r2SCAN+rVV10 run on CaCuI3 (P-3m1) finished: total spin moment per formula unit = 0.00 μB
r2SCAN+rVV10 run on La2Ni3 (Cmce, no. 64) finished: magnetic moment = 0.00 μB/formula unit
r2SCAN meta-GGA run on CoNi3Be4 (R3, no. 146) finished: magnetic moment = 0.00 μB/formula unit
r2SCAN meta-GGA run on TiV2Co6Sn3 (Immm, no. 71) (remark: another spin order may be lower) finished: total magnetic moment per formula unit = 8.00 μB